Computed values

| compound | space group | case | theory | VBM depth below vacuum [eV] |
|---|---|---|---|---|
| CsNa2F3 | Immm | (010) surface, 9.1 Å film | HSE12s | 7.94 |
| PbSnTe₂(011̄8) surface | R3m | terminated by Te over Pb, from the bulk band edges | r2SCAN+rVV10 | 4.50 |